Simulation summary

CrTeSe4 [P2/m, monoclinic] | r2SCAN+rVV10 (remark: without LO-TO splitting) | highest phonon wavenumber at q = 0 (without LO–TO splitting) 277 cm^-1
Ca2InSbO6 [C2/m] | DFT-r2SCAN (remark: has imaginary modes; without LO-TO splitting) | highest phonon wavenumber at q = 0 (without LO–TO splitting) 746 cm^-1
Sn2SeS [P21/m, monoclinic] | r2SCAN+rVV10 (remark: without LO-TO splitting) | highest phonon wavenumber at q = 0 (without LO–TO splitting) 268 cm^-1
Ba3HfZr2Sb6 [C2/m] | DFT-PBEsol (remark: without LO-TO splitting) | highest phonon wavenumber at q = 0 (without LO–TO splitting) 170 cm^-1
Cu2InGaO4 [P-6m2] | DFT-PBEsol (remark: without LO-TO splitting) | highest phonon wavenumber at q = 0 (without LO–TO splitting) 724 cm^-1
Ir4GeSi [P4/mmm, tetragonal] | MACE-MPA-0 (machine-learned potential) (remark: without LO-TO splitting) | highest phonon wavenumber at q = 0 (without LO–TO splitting) 345 cm^-1
In4GaSb5 [Imm2, orthorhombic] | PET-OMat-S (machine-learned potential) (remark: without LO-TO splitting) | highest phonon wavenumber at q = 0 (without LO–TO splitting) 187 cm^-1
Fe5O4F8 [Cmmm, orthorhombic] | r2SCAN+U (remark: without LO-TO splitting) | highest phonon wavenumber at q = 0 (without LO–TO splitting) 723 cm^-1
Ba2Ge2Se5 [Pnma] | r2SCAN+rVV10 (remark: without LO-TO splitting) | highest phonon wavenumber at q = 0 (without LO–TO splitting) 298 cm^-1
chalcopyrite CuGaTe2 | r2SCAN+rVV10 (remark: without LO-TO splitting) | highest phonon wavenumber at q = 0 (without LO–TO splitting) 210 cm^-1
Zr6CB5 [P4/mmm] | SevenNet-l3i5 (machine-learned potential) (remark: without LO-TO splitting) | highest phonon wavenumber at q = 0 (without LO–TO splitting) 571 cm^-1
AlNbO4 [I41md, tetragonal], +2.25% shear, axes [001] and [100] | DFT-HSE06 (remark: without LO-TO splitting) | highest phonon wavenumber at q = 0 (without LO–TO splitting) 881 cm^-1
Pb2Sn2Se2TeS [Cm, monoclinic], +1.6% strain applied along the [010] axis | PET-OMAD-S (machine-learned potential) (remark: without LO-TO splitting) | highest phonon wavenumber at q = 0 (without LO–TO splitting) 165 cm^-1
Sr7Mn4O12 [P21/c, monoclinic] | r2SCAN+U (remark: without LO-TO splitting) | highest phonon wavenumber at q = 0 (without LO–TO splitting) 644 cm^-1
Ca2Au4ZnGaIn2 [C222], on the lattice of Ba2Au4ZnGaIn2 | DFT-r2SCAN (remark: without LO-TO splitting) | highest phonon wavenumber at q = 0 (without LO–TO splitting) 147 cm^-1
Ba2CaNbO6 [C2/m, monoclinic], -1.5% strain applied along the [100] axis | DFT-r2SCAN (remark: without LO-TO splitting) | highest phonon wavenumber at q = 0 (without LO–TO splitting) 756 cm^-1
PbF3 [Fm-3m, cubic], fixed SnF3 cell | DFT-r2SCAN (remark: without LO-TO splitting) | highest phonon wavenumber at q = 0 (without LO–TO splitting) 549 cm^-1
FrCs4HBr4 [I4/m, tetragonal], +3% strain applied along the [100] axis | DFT-r2SCAN (remark: without LO-TO splitting) | highest phonon wavenumber at q = 0 (without LO–TO splitting) 396 cm^-1
Cu2CoSnS4 [I-42m, tetragonal] | optB88-vdW (remark: without LO-TO splitting) | highest phonon wavenumber at q = 0 (without LO–TO splitting) 316 cm^-1
ScB2YN4 [Pmm2, orthorhombic] | DFT-PBEsol (remark: without LO-TO splitting) | highest phonon wavenumber at q = 0 (without LO–TO splitting) 768 cm^-1
NaMgBN2 [I-4m2, tetragonal] | BLYP (remark: without LO-TO splitting) | highest phonon wavenumber at q = 0 (without LO–TO splitting) 1640 cm^-1
TaCoGe2 [P4/nmm] | DFT-HSE06 (remark: without LO-TO splitting) | highest phonon wavenumber at q = 0 (without LO–TO splitting) 332 cm^-1
Ca2Zr3O8 [C2/m, monoclinic] | r2SCAN0 (remark: without LO-TO splitting) | highest phonon wavenumber at q = 0 (without LO–TO splitting) 668 cm^-1
CsAuCl6 [R-3, rhombohedral] | DFT-PBEsol (remark: without LO-TO splitting) | highest phonon wavenumber at q = 0 (without LO–TO splitting) 328 cm^-1